Computed values

Q: What does GW (G0W0 from r²SCAN) give for kyanite (Al2SiO5)?
A: The calculated E_gap is 9.33 eV.
Measurements on it find a band gap of 9.4 eV (kyanite, 300 K, normal-incidence specular reflectance).